| Compound | Space group | System | Method | Result |
|---|---|---|---|---|
| TiCo4Al3 | I4/mmm | - | PBEsol+DMFT | max. long-lived d moment (PM state) 0.246 Bohr magnetons; max. instantaneous d moment 1.581 Bohr magnetons; QP mass enhancement 1.492 |
| CoPdAg2In | P3m1 | under biaxial strain of +2.4% in the (0001) plane, other dimensions fixed | PBEsol+DMFT | max. long-lived d moment (PM state) 1.913 Bohr magnetons; max. instantaneous d moment 1.980 Bohr magnetons |
| Mn3PtPdNi7 | Pmmm | at 6 GPa | PBEsol+DMFT | max. long-lived d moment (PM state) 3.507 Bohr magnetons; max. instantaneous d moment 3.678 Bohr magnetons |
| Ti4O5 | I4/m | +1% biaxial strain in the (001) plane | PBEsol+DMFT | max. long-lived d moment (PM state) 0.186 Bohr magnetons; max. instantaneous d moment 1.435 Bohr magnetons; QP mass enhancement 1.374 |
| Mo2VSe2Te4 | P3m1 | biaxially strained by -1% in the (0001) plane | PBEsol+DMFT | max. long-lived d moment (PM state) 0.703 Bohr magnetons; max. instantaneous d moment 1.905 Bohr magnetons; QP mass enhancement 1.617 |
| Ca3FeN3 | Cmcm | (001) surface, 5.0 Å film | PBEsol+DMFT | max. long-lived d moment (PM state) 2.753 Bohr magnetons; max. instantaneous d moment 3.028 Bohr magnetons |
| Ca2Ni2O5 | P4/mmm | biaxially strained by +2.4% in the (110) plane | PBEsol+DMFT | max. long-lived d moment (PM state) 0.540 Bohr magnetons; max. instantaneous d moment 1.359 Bohr magnetons |
| Mg2RuH4 | Cmcm | - | PBEsol+DMFT | max. long-lived d moment (PM state) 0.025 Bohr magnetons; max. instantaneous d moment 1.210 Bohr magnetons |